We ran DFT-r2SCAN on orthorhombic Ni2Si and found that its mass-specific heat capacity at 300 K is 0.471 J g⁻¹ K⁻¹ and its electronic part of the specific heat is 0.9 J/(mol K).
When ordered Zr0.5Ti0.5Te2 (#10) (applied [010]–[100] shear of +5.4%) is calculated with PBEsol+DMFT, the Sommerfeld constant is 2.694 mJ/(mol K²).
When Bi2Pt (#225) is calculated with DFT-PBEsol, the lowest Γ-point phonon frequency excluding acoustic modes (imaginary reported as negative) is 101.7 1/cm, the mean coefficient of linear thermal expansion at T = 300 K is 11.76 10⁻⁶/K, the Gruneisen gamma at 300 K is 2.153, the C_p at 300 K is 76.20 J/(mol K) and the entropy at 298.15 K is 147.27 J/(mol K). Experiment gives Bi2Pt (α) a linear thermal expansion coefficient of 11 10⁻⁶/K (293 K).
When TiIrPtZn (#119) is calculated with DFT-r2SCAN, the energy above hull (E_hull) is 4 meV/atom, the cohesive energy is 5.59 eV atom⁻¹, the N(E_F) is 0.31 per eV per atom, the unrenormalised electronic heat capacity coefficient is 2.92 mJ/(mol K²), the calculated density is 14.44 g/cm3 and the ΔH_f (incl. SOC) is -0.831 eV atom⁻¹.
We ran DFT-r2SCAN on Zr2Rh3Cd (P-3m1) and found that its energy above hull (E_hull) is 0.0 meV/atom, its cohesive energy is 5.56 eV atom⁻¹, its N(E_F) is 0.76 per eV per atom, its unrenormalised electronic heat capacity coefficient is 10.74 mJ/(mol K²) and its calculated density is 9.79 g/cm3.
We ran DFT-r2SCAN on YHf2Pt2 (#139) and found that its energy above hull (E_hull) is 86 meV/atom, its cohesive energy is 6.63 eV atom⁻¹, its N(E_F) is 0.65 per eV per atom, its unrenormalised electronic heat capacity coefficient is 7.70 mJ/(mol K²), its calculated density is 12.46 g/cm3 and its ΔH_f (incl. SOC) is -0.994 eV atom⁻¹.
We ran DFT-r2SCAN on Sc5Sb4S (#139) and found that its energy above hull (E_hull) is 55 meV/atom, its cohesive energy is 4.60 eV atom⁻¹, its N(E_F) is 0.26 per eV per atom, its unrenormalised electronic heat capacity coefficient is 6.2 mJ/(mol K²), its calculated density is 5.15 g/cm3 and its ΔH_f (incl. SOC) is -1.270 eV atom⁻¹.
We ran PBEsol+DMFT on CoAl2 (P4/mmm) and found that its Sommerfeld constant is 4.362 mJ/(mol K²).